Computed values

thorium monoselenide (ThSe) (P4/nmm), at: M; r2SCAN+rVV10, harmonic, at constant volume; harmonic heat capacity CV at 298 K (r2SCAN) 48.0 J/(mol K)
Pd3W4S14 (P312); r2SCAN+rVV10, harmonic, at constant volume; harmonic heat capacity CV at 298 K (r2SCAN) 449 J/(mol K)
Co2(CN2)3 (R-3c); r2SCAN, harmonic, at constant volume; harmonic heat capacity CV at 298 K (r2SCAN) 162 J/(mol K)
PbSO4 (Cmcm), element: Pb; r2SCAN, harmonic, at constant volume; harmonic heat capacity CV at 298 K (r2SCAN) 102.6 J/(mol K); vs experiment: PbSO4 (II): heat capacity 24.9 cal/(mol K)
W2Te3O15 (R-3c), element: Te; r2SCAN, harmonic, at constant volume; harmonic heat capacity CV at 298 K (r2SCAN) 360 J/(mol K)
Th3Ti2N6 (I4/mmm); r2SCAN, harmonic, at constant volume; harmonic heat capacity CV at 298 K (r2SCAN) 221 J/(mol K)
Re3SnAs6 (I4/mmm), element: Sn; r2SCAN+rVV10, harmonic, at constant volume; harmonic heat capacity CV at 298 K (r2SCAN) 232 J/(mol K)
Cs2SrH2F2 (I4/mmm); r2SCAN+rVV10, harmonic, at constant volume; harmonic heat capacity CV at 298 K (r2SCAN) 145.6 J/(mol K)
Ta3Te4 (P6_3/m), element: Te; r2SCAN+rVV10, harmonic, at constant volume; harmonic heat capacity CV at 298 K (r2SCAN) 168.7 J/(mol K)
ternary skutterudite Ge3Ir2Se3, element: Ge; r2SCAN+rVV10, harmonic, at constant volume; harmonic heat capacity CV at 298 K (r2SCAN) 185.6 J/(mol K)
CsCdP (Cmcm); r2SCAN, harmonic, at constant volume; harmonic heat capacity CV at 298 K (r2SCAN) 71.4 J/(mol K)
Ac2ThO4I2 (I4/mmm); r2SCAN+rVV10, harmonic, at constant volume; harmonic heat capacity CV at 298 K (r2SCAN) 198.9 J/(mol K)